Formula & Symmetry & Functional & Result \\
\hline
Ag3Zn2In2 & P-1 & DFT (r2SCAN) & energy above the convex hull 92 meV per atom; cohesive energy (E_coh) 2.30 eV atom⁻¹; electronic density of states at the Fermi level N(EF) 0.24 per eV per atom; band value of the electronic specific heat coefficient 4.06 mJ/(mol K²); crystallographic density Dx 8.64 g/cm^3 \\
ScHfAl4 & F-43m & DFT (r2SCAN) & energy above the convex hull 6 meV per atom; cohesive energy (E_coh) 4.64 eV atom⁻¹; electronic density of states at the Fermi level N(EF) 0.30 per eV per atom; band value of the electronic specific heat coefficient 4.26 mJ/(mol K²); crystallographic density Dx 5.25 g/cm^3; energy of formation including the spin-orbit interaction -0.515 eV atom⁻¹ \\